DFT results

r2SCAN predicts that PuOs3B2 [P6/mmm] has a states at the Fermi level per eV per atom of its element (Pu 6d) of 0.27, a states at the Fermi level per eV per atom of its element (Pu 5f) of 1.23, a states at the Fermi level per eV per atom of its element (Os 5d) of 0.64 and a states at the Fermi level per eV per atom of its element (B 2p) of 0.087.
r2SCAN+rVV10 gives CuSe [Cmcm] a states at the Fermi level per eV per atom of its element (Cu 3d) of 0.32 and a states at the Fermi level per eV per atom of its element (Se 4p) of 0.48.
r2SCAN predicts that Pd8In2Bi [C2/m] has a states at the Fermi level per eV per atom of its element (Pd 4d) of 0.36, a states at the Fermi level per eV per atom of its element (In 5s) of 0.099, a states at the Fermi level per eV per atom of its element (In 5p) of 0.39, a states at the Fermi level per eV per atom of its element (Bi 6s) of 0.12 and a states at the Fermi level per eV per atom of its element (Bi 6p) of 0.49.
r2SCAN+rVV10 gives La5As4Te [Immm] a states at the Fermi level per eV per atom of its element (La 5d) of 0.36, a states at the Fermi level per eV per atom of its element (La 4f) of 0.043, a states at the Fermi level per eV per atom of its element (As 4s) of 0.001, a states at the Fermi level per eV per atom of its element (As 4p) of 0.055, a states at the Fermi level per eV per atom of its element (Te 5s) of 0.001 and a states at the Fermi level per eV per atom of its element (Te 5p) of 0.036.
r2SCAN predicts that MgZnAl [P-62m] has a states at the Fermi level per eV per atom of its element (Zn 3d) of 0.008 and a states at the Fermi level per eV per atom of its element (Al 3p) of 0.44.
r2SCAN predicts that Y3ScIn [Cmcm] has a states at the Fermi level per eV per atom of its element (Y 4d) of 0.88, a states at the Fermi level per eV per atom of its element (Sc 3d) of 0.66, a states at the Fermi level per eV per atom of its element (In 5s) of 0.016 and a states at the Fermi level per eV per atom of its element (In 5p) of 0.25.
r2SCAN gives GdNi2GeSi [I4mm] a states at the Fermi level per eV per atom of its element (Gd 5d) of 0.73, a states at the Fermi level per eV per atom of its element (Gd 4f) of 0.035, a states at the Fermi level per eV per atom of its element (Ni 3d) of 0.78, a states at the Fermi level per eV per atom of its element (Ge 4s) of 0.041, a states at the Fermi level per eV per atom of its element (Ge 4p) of 0.37 and a states at the Fermi level per eV per atom of its element (Si 3p) of 0.32.
r2SCAN predicts that Ir3CuGa4 [I4/mmm] has a states at the Fermi level per eV per atom of its element (Ir 5d) of 0.25, a states at the Fermi level per eV per atom of its element (Cu 3d) of 0.098, a states at the Fermi level per eV per atom of its element (Ga 4s) of 0.028 and a states at the Fermi level per eV per atom of its element (Ga 4p) of 0.11.
r2SCAN predicts that AgAu15In4 [P4/mmm] has a states at the Fermi level per eV per atom of its element (Ag 4d) of 0.041, a states at the Fermi level per eV per atom of its element (Au 5d) of 0.10, a states at the Fermi level per eV per atom of its element (In 5s) of 0.14 and a states at the Fermi level per eV per atom of its element (In 5p) of 0.47.
r2SCAN+U predicts that MnSn2TeO8 [Cmmm] has a states at the Fermi level per eV per atom of its element (Mn 3d) of 0.50, a states at the Fermi level per eV per atom of its element (Sn 5s) of 0.027, a states at the Fermi level per eV per atom of its element (Sn 5p) of 0.004, a states at the Fermi level per eV per atom of its element (Te 5s) of 0.040, a states at the Fermi level per eV per atom of its element (Te 5p) of 0.002 and a states at the Fermi level per eV per atom of its element (O 2p) of 0.059.
r2SCAN gives CuAu2ZnGa [P21/m] a states at the Fermi level per eV per atom of its element (Cu 3d) of 0.073, a states at the Fermi level per eV per atom of its element (Au 5d) of 0.069, a states at the Fermi level per eV per atom of its element (Zn 3d) of 0.005, a states at the Fermi level per eV per atom of its element (Ga 4s) of 0.10 and a states at the Fermi level per eV per atom of its element (Ga 4p) of 0.31.
r2SCAN gives Mn6Co5Ir [Immm] a states at the Fermi level per eV per atom of its element (Mn 3d) of 0.59, a states at the Fermi level per eV per atom of its element (Co 3d) of 0.64 and a states at the Fermi level per eV per atom of its element (Ir 5d) of 0.68.
r2SCAN gives Y2PdGa6 [P-3m1] a states at the Fermi level per eV per atom of its element (Y 4d) of 0.64, a states at the Fermi level per eV per atom of its element (Pd 4d) of 0.30, a states at the Fermi level per eV per atom of its element (Ga 4s) of 0.042 and a states at the Fermi level per eV per atom of its element (Ga 4p) of 0.24.
r2SCAN predicts that BaAgGaGe2 [I-4m2] has a states at the Fermi level per eV per atom of its element (Ba 5d) of 0.15, a states at the Fermi level per eV per atom of its element (Ag 4d) of 0.044, a states at the Fermi level per eV per atom of its element (Ga 4s) of 0.084, a states at the Fermi level per eV per atom of its element (Ga 4p) of 0.11, a states at the Fermi level per eV per atom of its element (Ge 4s) of 0.024 and a states at the Fermi level per eV per atom of its element (Ge 4p) of 0.22.
r2SCAN predicts that V2MoCr [R-3m] has a states at the Fermi level per eV per atom of its element (V 3d) of 0.65, a states at the Fermi level per eV per atom of its element (Mo 4d) of 0.48 and a states at the Fermi level per eV per atom of its element (Cr 3d) of 0.78.
r2SCAN+rVV10 gives Sr2MnInSe5 [Cmc21] a states at the Fermi level per eV per atom of its element (Sr 4d) of 0.041, a states at the Fermi level per eV per atom of its element (Mn 3d) of 0.41, a states at the Fermi level per eV per atom of its element (In 5s) of 0.002, a states at the Fermi level per eV per atom of its element (In 5p) of 0.014 and a states at the Fermi level per eV per atom of its element (Se 4p) of 0.34.
r2SCAN gives Mn4SbSe8 [R-3m] a states at the Fermi level per eV per atom of its element (Mn 3d) of 0.23, a states at the Fermi level per eV per atom of its element (Sb 5s) of 0.026, a states at the Fermi level per eV per atom of its element (Sb 5p) of 0.071 and a states at the Fermi level per eV per atom of its element (Se 4p) of 0.31.
r2SCAN predicts that Mn2FeNi [I-4m2] has a states at the Fermi level per eV per atom of its element (Mn 3d) of 0.42, a states at the Fermi level per eV per atom of its element (Fe 3d) of 0.58 and a states at the Fermi level per eV per atom of its element (Ni 3d) of 0.46.
r2SCAN gives LaMnCuP2 [I-4m2] a states at the Fermi level per eV per atom of its element (La 5d) of 0.30, a states at the Fermi level per eV per atom of its element (La 4f) of 0.041, a states at the Fermi level per eV per atom of its element (Mn 3d) of 0.26, a states at the Fermi level per eV per atom of its element (Cu 3d) of 0.078 and a states at the Fermi level per eV per atom of its element (P 3p) of 0.14.
r2SCAN gives MgRhSn2 [Cmcm] a states at the Fermi level per eV per atom of its element (Rh 4d) of 0.36, a states at the Fermi level per eV per atom of its element (Sn 5s) of 0.052 and a states at the Fermi level per eV per atom of its element (Sn 5p) of 0.29.
r2SCAN gives Ti2Fe2Ni2GaAl [P-4m2] a states at the Fermi level per eV per atom of its element (Ti 3d) of 0.46, a states at the Fermi level per eV per atom of its element (Fe 3d) of 0.45, a states at the Fermi level per eV per atom of its element (Ni 3d) of 0.42, a states at the Fermi level per eV per atom of its element (Ga 4s) of 0.019, a states at the Fermi level per eV per atom of its element (Ga 4p) of 0.18 and a states at the Fermi level per eV per atom of its element (Al 3p) of 0.19.
r2SCAN gives Ta3Mo2Pt [P4/mmm] a states at the Fermi level per eV per atom of its element (Ta 5d) of 0.54, a states at the Fermi level per eV per atom of its element (Mo 4d) of 0.41 and a states at the Fermi level per eV per atom of its element (Pt 5d) of 0.36.
r2SCAN predicts that La3Ag3Zn8 [Immm] has a states at the Fermi level per eV per atom of its element (La 5d) of 1.34, a states at the Fermi level per eV per atom of its element (La 4f) of 0.11, a states at the Fermi level per eV per atom of its element (Ag 4d) of 0.046 and a states at the Fermi level per eV per atom of its element (Zn 3d) of 0.010.
r2SCAN gives MnZn15 [P-6m2] a states at the Fermi level per eV per atom of its element (Mn 3d) of 0.63 and a states at the Fermi level per eV per atom of its element (Zn 3d) of 0.006.
r2SCAN+U gives Rb2CeNb2O7 [Cmcm] a states at the Fermi level per eV per atom of its element (Ce 5d) of 0.037, a states at the Fermi level per eV per atom of its element (Ce 4f) of 0.34, a states at the Fermi level per eV per atom of its element (Nb 4d) of 0.43 and a states at the Fermi level per eV per atom of its element (O 2p) of 0.026.
r2SCAN gives LiCo5Se8 [F-43m] a states at the Fermi level per eV per atom of its element (Co 3d) of 0.34 and a states at the Fermi level per eV per atom of its element (Se 4p) of 0.31.
r2SCAN gives HfNiPt [P4/nmm] a states at the Fermi level per eV per atom of its element (Hf 5d) of 0.43, a states at the Fermi level per eV per atom of its element (Ni 3d) of 0.25 and a states at the Fermi level per eV per atom of its element (Pt 5d) of 0.11.
r2SCAN predicts that Tm5Co4Si14 [P21/c] has a states at the Fermi level per eV per atom of its element (Tm 5d) of 0.42, a states at the Fermi level per eV per atom of its element (Co 3d) of 0.49 and a states at the Fermi level per eV per atom of its element (Si 3p) of 0.14.
r2SCAN predicts that ordered Hf0.5Ti2.5In2 [P4/mmm] has a states at the Fermi level per eV per atom of its element (Hf 5d) of 0.23, a states at the Fermi level per eV per atom of its element (Ti 3d) of 0.72, a states at the Fermi level per eV per atom of its element (In 5s) of 0.011 and a states at the Fermi level per eV per atom of its element (In 5p) of 0.10.
r2SCAN gives Hf2Mn2In [Cmmm] a states at the Fermi level per eV per atom of its element (Hf 5d) of 0.73, a states at the Fermi level per eV per atom of its element (Mn 3d) of 0.62, a states at the Fermi level per eV per atom of its element (In 5s) of 0.063 and a states at the Fermi level per eV per atom of its element (In 5p) of 0.32.
r2SCAN+rVV10 gives RbYbGaTe3 [Cmcm] a states at the Fermi level per eV per atom of its element (Yb 5d) of 0.038, a states at the Fermi level per eV per atom of its element (Yb 4f) of 3.69, a states at the Fermi level per eV per atom of its element (Ga 4s) of 0.15, a states at the Fermi level per eV per atom of its element (Ga 4p) of 0.085, a states at the Fermi level per eV per atom of its element (Te 5s) of 0.008 and a states at the Fermi level per eV per atom of its element (Te 5p) of 0.072.
r2SCAN gives Zr6FeAu2 [P-62m] a states at the Fermi level per eV per atom of its element (Zr 4d) of 1.13, a states at the Fermi level per eV per atom of its element (Fe 3d) of 0.76 and a states at the Fermi level per eV per atom of its element (Au 5d) of 0.13.